{"compound": "Ag3NbSe2S2", "space_group": "#35", "method": "r2SCAN+rVV10 and r2SCAN", "elastic constant (C44) [GPa]": 6.4, "elastic constant (C55) [GPa]": 5.9, "elastic constant (C66) [GPa]": 22.3}